First-principles data

According to r2SCAN+SOC, holes in D023 Pd3In (remark: The undoped crystal's own electrons and holes change the coefficient by 10 μV/K or more up to 10²¹ per cm³ at 300 K, up to 10²¹ at 600 K and up to 10²¹ at 900 K, and the second set's often at heavier doping and lower temperature too. Those values, of which some even have their sign reversed, hang on the overlap, and on giving electrons and holes the same relaxation time) has a Seebeck coefficient at 900 K and a carrier concentration of 1e+18 cm⁻³ of -12 uV/K, a Seebeck coefficient at 900 K and a carrier concentration of 1e+19 cm⁻³ of -12 uV/K, a Seebeck coefficient at 900 K and a carrier concentration of 1e+20 cm⁻³ of -11 uV/K and a Seebeck coefficient at 900 K and a carrier concentration of 1e+21 cm⁻³ of -8 uV/K.
At the HSE06+SOC level, electrons in CdI2-type hafnium(IV) telluride shows a Seebeck coefficient at 900 K and a carrier concentration of 1e+18 cm⁻³ of -41 uV/K, a Seebeck coefficient at 900 K and a carrier concentration of 1e+19 cm⁻³ of -42 uV/K, a Seebeck coefficient at 900 K and a carrier concentration of 1e+20 cm⁻³ of -51 uV/K and a Seebeck coefficient at 900 K and a carrier concentration of 1e+21 cm⁻³ of -78 uV/K.
At the r2SCAN+SOC level, electrons in BaSn2IF5 in Pmma shows a Seebeck coefficient at 900 K and a carrier concentration of 1e+18 cm⁻³ of -641 uV/K, a Seebeck coefficient at 900 K and a carrier concentration of 1e+19 cm⁻³ of -445 uV/K, a Seebeck coefficient at 900 K and a carrier concentration of 1e+20 cm⁻³ of -266 uV/K and a Seebeck coefficient at 900 K and a carrier concentration of 1e+21 cm⁻³ of -136 uV/K.
At the r2SCAN+SOC level, electrons in ScAlCO in P63mc shows a Seebeck coefficient at 900 K and a carrier concentration of 1e+18 cm⁻³ of -742 uV/K, a Seebeck coefficient at 900 K and a carrier concentration of 1e+19 cm⁻³ of -545 uV/K, a Seebeck coefficient at 900 K and a carrier concentration of 1e+20 cm⁻³ of -349 uV/K and a Seebeck coefficient at 900 K and a carrier concentration of 1e+21 cm⁻³ of -167 uV/K.
According to r2SCAN+SOC, electrons in SrZnBi2 in I4/mmm (remark: The undoped crystal's own electrons and holes change the coefficient by 10 μV/K or more up to 10²⁰ per cm³ at 300 K, up to 10²¹ at 600 K and up to 10²¹ at 900 K, and the second set's often at heavier doping and lower temperature too. Those values hang on the overlap, and on giving electrons and holes the same relaxation time. r2SCAN can close a real gap. HSE06 gives these bands no gap) has a Seebeck coefficient at 900 K and a carrier concentration of 1e+18 cm⁻³ of -51 uV/K, a Seebeck coefficient at 900 K and a carrier concentration of 1e+19 cm⁻³ of -52 uV/K, a Seebeck coefficient at 900 K and a carrier concentration of 1e+20 cm⁻³ of -57 uV/K and a Seebeck coefficient at 900 K and a carrier concentration of 1e+21 cm⁻³ of -70 uV/K.
According to HSE06+SOC, electrons in Al2Te5 in I4/m has a Seebeck coefficient at 900 K and a carrier concentration of 1e+18 cm⁻³ of -672 uV/K, a Seebeck coefficient at 900 K and a carrier concentration of 1e+19 cm⁻³ of -475 uV/K, a Seebeck coefficient at 900 K and a carrier concentration of 1e+20 cm⁻³ of -290 uV/K and a Seebeck coefficient at 900 K and a carrier concentration of 1e+21 cm⁻³ of -136 uV/K.
At the HSE06+SOC level, electrons in OsGe2 in C2/m shows a Seebeck coefficient at 900 K and a carrier concentration of 1e+18 cm⁻³ of 71 uV/K, a Seebeck coefficient at 900 K and a carrier concentration of 1e+19 cm⁻³ of 48 uV/K, a Seebeck coefficient at 900 K and a carrier concentration of 1e+20 cm⁻³ of -137 uV/K and a Seebeck coefficient at 900 K and a carrier concentration of 1e+21 cm⁻³ of -121 uV/K.
According to HSE06+SOC, holes in Ba2Mg2As3 in C2/m has a Seebeck coefficient at 900 K and a carrier concentration of 1e+18 cm⁻³ of 303 uV/K, a Seebeck coefficient at 900 K and a carrier concentration of 1e+19 cm⁻³ of 410 uV/K, a Seebeck coefficient at 900 K and a carrier concentration of 1e+20 cm⁻³ of 220 uV/K and a Seebeck coefficient at 900 K and a carrier concentration of 1e+21 cm⁻³ of 35 uV/K.
At the r2SCAN+SOC level, electrons in CuGePS in R3m (remark: The undoped crystal's own electrons and holes change the coefficient by 10 μV/K or more up to 10¹⁹ per cm³ at 300 K, up to 10²⁰ at 600 K and up to 10²⁰ at 900 K, and the second set's often at heavier doping and lower temperature too. Those values hang on the gap, and on giving electrons and holes the same relaxation time. r2SCAN usually makes a gap too narrow. HSE06 gives these bands a gap of 0.63 eV) shows a Seebeck coefficient at 900 K and a carrier concentration of 1e+18 cm⁻³ of -85 uV/K, a Seebeck coefficient at 900 K and a carrier concentration of 1e+19 cm⁻³ of -92 uV/K, a Seebeck coefficient at 900 K and a carrier concentration of 1e+20 cm⁻³ of -137 uV/K and a Seebeck coefficient at 900 K and a carrier concentration of 1e+21 cm⁻³ of -105 uV/K.
According to r2SCAN+SOC, holes in YNb3S6 in P63/mcm (remark: The undoped crystal's own electrons and holes change the coefficient by 10 μV/K or more up to 10¹⁸ per cm³ at 600 K and up to 10¹⁹ at 900 K, and the second set's often at heavier doping and lower temperature too. Those values hang on the gap, and on giving electrons and holes the same relaxation time. r2SCAN usually makes a gap too narrow. HSE06 gives these bands a gap of 0.85 eV) has a Seebeck coefficient at 900 K and a carrier concentration of 1e+19 cm⁻³ of 289 uV/K, a Seebeck coefficient at 900 K and a carrier concentration of 1e+20 cm⁻³ of 212 uV/K and a Seebeck coefficient at 900 K and a carrier concentration of 1e+21 cm⁻³ of 103 uV/K.
At the r2SCAN+SOC level, holes in NaCl-type neodymium(III) nitride (remark: The undoped crystal's own electrons and holes change the coefficient by 10 μV/K or more up to 10¹⁹ per cm³ at 300 K, up to 10²⁰ at 600 K and up to 10²⁰ at 900 K, and the second set's often at heavier doping and lower temperature too. Those values, of which some even have their sign reversed, hang on the gap, and on giving electrons and holes the same relaxation time. r2SCAN usually makes a gap too narrow. In the DFT code and without spin-orbit coupling, HSE06 gives these bands a gap of 0.58 eV) shows a Seebeck coefficient at 900 K and a carrier concentration of 1e+18 cm⁻³ of -32 uV/K, a Seebeck coefficient at 900 K and a carrier concentration of 1e+19 cm⁻³ of -16 uV/K, a Seebeck coefficient at 900 K and a carrier concentration of 1e+20 cm⁻³ of 138 uV/K and a Seebeck coefficient at 900 K and a carrier concentration of 1e+21 cm⁻³ of 177 uV/K.
According to HSE06+SOC, holes in Ba3Bi2O6 in I4/mmm has a Seebeck coefficient at 900 K and a carrier concentration of 1e+18 cm⁻³ of 489 uV/K, a Seebeck coefficient at 900 K and a carrier concentration of 1e+19 cm⁻³ of 330 uV/K and a Seebeck coefficient at 900 K and a carrier concentration of 1e+20 cm⁻³ of 137 uV/K.
According to HSE06+SOC, electrons in YAg2ScO4 in P-3m1 has a Seebeck coefficient at 900 K and a carrier concentration of 1e+18 cm⁻³ of -594 uV/K, a Seebeck coefficient at 900 K and a carrier concentration of 1e+19 cm⁻³ of -397 uV/K and a Seebeck coefficient at 900 K and a carrier concentration of 1e+20 cm⁻³ of -208 uV/K.
At the HSE06+SOC level, holes in CaC2O2N2 (calcium cyanate) in R3c shows a Seebeck coefficient at 900 K and a carrier concentration of 1e+18 cm⁻³ of 806 uV/K, a Seebeck coefficient at 900 K and a carrier concentration of 1e+19 cm⁻³ of 607 uV/K, a Seebeck coefficient at 900 K and a carrier concentration of 1e+20 cm⁻³ of 408 uV/K and a Seebeck coefficient at 900 K and a carrier concentration of 1e+21 cm⁻³ of 205 uV/K.
At the HSE06+SOC level, holes in CaHfS3 (calcium hafnium sulfide) in Pnma shows a Seebeck coefficient at 900 K and a carrier concentration of 1e+18 cm⁻³ of 638 uV/K, a Seebeck coefficient at 900 K and a carrier concentration of 1e+19 cm⁻³ of 441 uV/K, a Seebeck coefficient at 900 K and a carrier concentration of 1e+20 cm⁻³ of 259 uV/K and a Seebeck coefficient at 900 K and a carrier concentration of 1e+21 cm⁻³ of 125 uV/K.
At the r2SCAN+SOC level, electrons in Tl2BeF4 (thallium tetrafluoroberyllate) in Pnma shows a Seebeck coefficient at 900 K and a carrier concentration of 1e+18 cm⁻³ of -699 uV/K, a Seebeck coefficient at 900 K and a carrier concentration of 1e+19 cm⁻³ of -501 uV/K, a Seebeck coefficient at 900 K and a carrier concentration of 1e+20 cm⁻³ of -307 uV/K and a Seebeck coefficient at 900 K and a carrier concentration of 1e+21 cm⁻³ of -135 uV/K.
At the HSE06+SOC level, holes in Sr3Y(BO3)3 in R-3 (remark: The holes are so heavy that they may hop rather than move in bands, which the calculation assumes) shows a Seebeck coefficient at 900 K and a carrier concentration of 1e+18 cm⁻³ of 842 uV/K, a Seebeck coefficient at 900 K and a carrier concentration of 1e+19 cm⁻³ of 644 uV/K, a Seebeck coefficient at 900 K and a carrier concentration of 1e+20 cm⁻³ of 445 uV/K and a Seebeck coefficient at 900 K and a carrier concentration of 1e+21 cm⁻³ of 245 uV/K.
At the HSE06+SOC level, electrons in SiTe2 (silicon ditelluride) in I-42d shows a Seebeck coefficient at 900 K and a carrier concentration of 1e+18 cm⁻³ of -607 uV/K, a Seebeck coefficient at 900 K and a carrier concentration of 1e+19 cm⁻³ of -410 uV/K, a Seebeck coefficient at 900 K and a carrier concentration of 1e+20 cm⁻³ of -220 uV/K and a Seebeck coefficient at 900 K and a carrier concentration of 1e+21 cm⁻³ of -78 uV/K.
According to hybrid DFT (HSE06), electrons in DyBi2O4I in P4/mmm has a Seebeck coefficient at 900 K and a carrier concentration of 1e+18 cm⁻³ of -461 uV/K, a Seebeck coefficient at 900 K and a carrier concentration of 1e+19 cm⁻³ of -267 uV/K and a Seebeck coefficient at 900 K and a carrier concentration of 1e+20 cm⁻³ of -104 uV/K.
At the HSE06+SOC level, electrons in Mg2ZrSnO6 in R3 shows a Seebeck coefficient at 900 K and a carrier concentration of 1e+18 cm⁻³ of -654 uV/K, a Seebeck coefficient at 900 K and a carrier concentration of 1e+19 cm⁻³ of -458 uV/K, a Seebeck coefficient at 900 K and a carrier concentration of 1e+20 cm⁻³ of -278 uV/K and a Seebeck coefficient at 900 K and a carrier concentration of 1e+21 cm⁻³ of -143 uV/K.
According to HSE06+SOC, holes in AgMg2InSe4 in Cm has a Seebeck coefficient at 900 K and a carrier concentration of 1e+18 cm⁻³ of 669 uV/K, a Seebeck coefficient at 900 K and a carrier concentration of 1e+19 cm⁻³ of 481 uV/K, a Seebeck coefficient at 900 K and a carrier concentration of 1e+20 cm⁻³ of 284 uV/K and a Seebeck coefficient at 900 K and a carrier concentration of 1e+21 cm⁻³ of 93 uV/K.
At the r2SCAN+SOC level, holes in Hg(NO3)(OH) (mercury(II) hydroxide nitrate) in P21/c (remark: The holes are so heavy that they may hop rather than move in bands, which the calculation assumes) shows a Seebeck coefficient at 900 K and a carrier concentration of 1e+18 cm⁻³ of 865 uV/K, a Seebeck coefficient at 900 K and a carrier concentration of 1e+19 cm⁻³ of 667 uV/K, a Seebeck coefficient at 900 K and a carrier concentration of 1e+20 cm⁻³ of 468 uV/K and a Seebeck coefficient at 900 K and a carrier concentration of 1e+21 cm⁻³ of 270 uV/K.
At the HSE06+SOC level, electrons in 1T-platinum(IV) selenide shows a Seebeck coefficient at 900 K and a carrier concentration of 1e+18 cm⁻³ of -107 uV/K, a Seebeck coefficient at 900 K and a carrier concentration of 1e+19 cm⁻³ of -118 uV/K, a Seebeck coefficient at 900 K and a carrier concentration of 1e+20 cm⁻³ of -193 uV/K and a Seebeck coefficient at 900 K and a carrier concentration of 1e+21 cm⁻³ of -163 uV/K.
At the r2SCAN+SOC level, holes in AlB2-type hafnium diboride (remark: The undoped crystal's own electrons and holes change the coefficient by 10 μV/K or more up to 10²¹ per cm³ at 300 K, up to 10²¹ at 600 K and up to 10²¹ at 900 K, and the second set's often at heavier doping and lower temperature too. Those values, of which some even have their sign reversed, hang on the overlap, and on giving electrons and holes the same relaxation time. r2SCAN can close a real gap. HSE06 gives these bands no gap) shows a Seebeck coefficient at 900 K and a carrier concentration of 1e+18 cm⁻³ of -32 uV/K, a Seebeck coefficient at 900 K and a carrier concentration of 1e+19 cm⁻³ of -32 uV/K, a Seebeck coefficient at 900 K and a carrier concentration of 1e+20 cm⁻³ of -33 uV/K and a Seebeck coefficient at 900 K and a carrier concentration of 1e+21 cm⁻³ of -36 uV/K.
According to HSE06+SOC, electrons in Cs2Hg3Ge2S8 in P-1 has a Seebeck coefficient at 900 K and a carrier concentration of 1e+18 cm⁻³ of -533 uV/K, a Seebeck coefficient at 900 K and a carrier concentration of 1e+19 cm⁻³ of -338 uV/K, a Seebeck coefficient at 900 K and a carrier concentration of 1e+20 cm⁻³ of -171 uV/K and a Seebeck coefficient at 900 K and a carrier concentration of 1e+21 cm⁻³ of -72 uV/K.
According to r2SCAN+SOC, electrons in N2H9InP2O8 in Fdd2 has a Seebeck coefficient at 900 K and a carrier concentration of 1e+18 cm⁻³ of -538 uV/K, a Seebeck coefficient at 900 K and a carrier concentration of 1e+19 cm⁻³ of -341 uV/K and a Seebeck coefficient at 900 K and a carrier concentration of 1e+20 cm⁻³ of -159 uV/K.
At the HSE06+SOC level, electrons in CaGe(PO4)2 in C2/c shows a Seebeck coefficient at 900 K and a carrier concentration of 1e+18 cm⁻³ of -629 uV/K, a Seebeck coefficient at 900 K and a carrier concentration of 1e+19 cm⁻³ of -432 uV/K, a Seebeck coefficient at 900 K and a carrier concentration of 1e+20 cm⁻³ of -248 uV/K and a Seebeck coefficient at 900 K and a carrier concentration of 1e+21 cm⁻³ of -122 uV/K.
According to r2SCAN+SOC, holes in ZrPN3 in C2/c has a Seebeck coefficient at 900 K and a carrier concentration of 1e+18 cm⁻³ of 729 uV/K, a Seebeck coefficient at 900 K and a carrier concentration of 1e+19 cm⁻³ of 531 uV/K, a Seebeck coefficient at 900 K and a carrier concentration of 1e+20 cm⁻³ of 335 uV/K and a Seebeck coefficient at 900 K and a carrier concentration of 1e+21 cm⁻³ of 161 uV/K.
At the r2SCAN+SOC level, holes in La4Te3S4 in C2/m shows a Seebeck coefficient at 900 K and a carrier concentration of 1e+18 cm⁻³ of 744 uV/K, a Seebeck coefficient at 900 K and a carrier concentration of 1e+19 cm⁻³ of 545 uV/K, a Seebeck coefficient at 900 K and a carrier concentration of 1e+20 cm⁻³ of 347 uV/K and a Seebeck coefficient at 900 K and a carrier concentration of 1e+21 cm⁻³ of 147 uV/K.
According to r2SCAN+SOC, electrons in NaGaGe2O6 clinopyroxene has a Seebeck coefficient at 900 K and a carrier concentration of 1e+18 cm⁻³ of -499 uV/K, a Seebeck coefficient at 900 K and a carrier concentration of 1e+19 cm⁻³ of -304 uV/K and a Seebeck coefficient at 900 K and a carrier concentration of 1e+20 cm⁻³ of -129 uV/K.
At the HSE06+SOC level, electrons in Hg4Se3S in Pmn21 shows a Seebeck coefficient at 900 K and a carrier concentration of 1e+18 cm⁻³ of -78 uV/K and a Seebeck coefficient at 900 K and a carrier concentration of 1e+19 cm⁻³ of -89 uV/K.
According to r2SCAN+SOC, holes in La2Zr2O7 (lanthanum zirconium oxide) in C2/m has a Seebeck coefficient at 900 K and a carrier concentration of 1e+18 cm⁻³ of 824 uV/K, a Seebeck coefficient at 900 K and a carrier concentration of 1e+19 cm⁻³ of 625 uV/K, a Seebeck coefficient at 900 K and a carrier concentration of 1e+20 cm⁻³ of 427 uV/K and a Seebeck coefficient at 900 K and a carrier concentration of 1e+21 cm⁻³ of 231 uV/K.